Simulation summary

r2SCAN+rVV10 gives MgLi<sub>2</sub>GeTe<sub>4</sub> [I-42m, tetragonal] a volume of the conventional unit cell of 486.4 Å³ and a number of atoms in the cell of 16.

PBEsol predicts that AlGaN<sub>2</sub> [Pmn2<sub>1</sub>, orthorhombic] has a unit-cell volume of 87.28 Å³ and a number of atoms in the cell of 8.

PBE+D3(BJ) gives HfTiS<sub>4</sub> [P-3m1, trigonal] a unit cell volume of 119.1 Å³ and a number of formula units Z of 1.

r2SCAN+D3(BJ) predicts that K2CaGeO4 [I-4] has a cell volume V of 272.4 Å³ and a number of atoms in the cell of 16.

r2SCAN predicts that FeK<sub>2</sub>O<sub>2</sub>F<sub>4</sub> [C2/m, monoclinic] (remark: doubtful: two programs disagree under PBEsol) has a cell volume of 246.4 Å³ and a number of formula units Z of 2.

r2SCAN predicts that MgAu3 [P63/mmc] has a volume of the unit cell of 138.4 Å³ and a number of formula units Z of 2.

r2SCAN gives WHfBaO<sub>6</sub> [P312, trigonal] a conventional cell volume of 142.1 Å³ and a number of formula units Z of 1.

PET-OMat-S+D3(BJ) (machine-learned potential) predicts that AlB<sub>3</sub>N<sub>3</sub>P [Pmm2, orthorhombic] has a cell volume V (8 atoms) of 92.80 Å³.

PBE gives Al<sub>2</sub>Ga<sub>11</sub>Cr<sub>2</sub>Nb<sub>3</sub> [Cmmm, orthorhombic] a volume of the unit cell (36 atoms) of 563.8 Å³.

PET-OMat-S (machine-learned potential) predicts that NiAu5 [C2/m] has a volume of the unit cell (Z = 2) of 201.3 Å³.

HSE06 gives LiNaP<sub>2</sub>O<sub>6</sub> [C2, monoclinic] a volume of the unit cell of 277.4 Å³ and a number of formula units Z of 2.

PBEsol predicts that PbSi<sub>7</sub> [P-43m, cubic] has a cell volume (8 atoms) of 175.6 Å³.

r2SCAN predicts that InLaSiGe [P3m1, trigonal] has a unit cell volume of 195.6 Å³ and a number of atoms in the cell of 8.

SevenNet-l3i5 (machine-learned potential) predicts that VRuCoGa [F-43m] has a unit cell volume (16 atoms) of 207.1 Å³.

LDA predicts that Al<sub>8</sub>Zr [I4/mmm, tetragonal] has a unit cell volume (Z = 2) of 292.3 Å³.

r2SCAN gives CuTi3S6 [R-3] a volume of the unit cell (hexagonal axes, 30 atoms) of 530.4 Å³ and a volume per atom of 17.68 Å³.

r2SCAN+D3(BJ) predicts that VMgI<sub>4</sub> [R-3m, rhombohedral] has a unit cell volume (hexagonal axes, Z = 3) of 600.7 Å³.

r2SCAN predicts that ScCuS<sub>2</sub> [P3m1, trigonal] has a unit cell volume of 293.3 Å³ and a number of atoms in the cell of 16.

r2SCAN gives Al<sub>3</sub>NP<sub>2</sub> [P3m1, trigonal] a unit cell volume of 101.1 Å³ and a number of atoms in the cell of 6.

PBEsol predicts that TiN [P-6m2, hexagonal] has a unit cell volume (2 atoms) of 19.11 Å³ and a volume per atom of 9.556 Å³.

r2SCAN predicts that In<sub>3</sub>ZnZr<sub>2</sub> [Cmmm, orthorhombic] has a conventional cell volume (12 atoms) of 250.0 Å³ and a volume per atom of 20.83 Å³.

r2SCAN predicts that NiGa2Se4 [C2] has a unit-cell volume of 333.3 Å³ and a number of formula units Z of 2.

SevenNet-0+D3(BJ) (machine-learned potential) gives La2Y3ScO9 [P3m1] a conventional cell volume of 210.2 Å³ and a number of atoms in the cell of 15.

HISS gives A15 AlNb<sub>3</sub> [Pm-3n, cubic] a unit cell volume of 137.5 Å³ and a number of atoms in the cell of 8.